Simulation summary

We ran r2SCAN+rVV10 on P63/mmc Ti2GaN(0001) on Pmmn Cu3Ge(100) and found that its work of separation is 4.11 J/m², its shortest distance across is 2.50 Å and its contact potential is -0.03 eV.